formula, symmetry, theory, cell volume V [Å³], number of formula units Z
SiGeO4, "Cmmm, #65", DFT-PBEsol, 105.7, 2
In7AlAs8, "Pmmm, #47", DFT-PBEsol, 353.9, 1